Q: What does DFT-HSE06 give for orthorhombic molybdenum trioxide in No. 60?
A: The theoretical band-gap energy is 2.69 eV.
Experimentally, MoO3 (α) has a band gap of 3.0 eV (approximate, reported values vary from 2.7 to 3.2 eV).